| crystal | space group | theory | result |
|---|---|---|---|
| Zr₂Ta₂C₃ | C2/m, No. 12 | DFT (r2SCAN) | cell volume 191.4 Å³; number of formula units Z 2 |
| RbBiNiBr6 | P312 | r2SCAN+U+rVV10 | unit cell volume (9 atoms) 316.4 Å³ |